* CuAu3Ag2In4Sn2 (Pmm2, no. 25): HISS (remark: doubtful: it includes the strain energy of another functional's geometry) energy relative to the Fmm2 order 2.102 meV/atom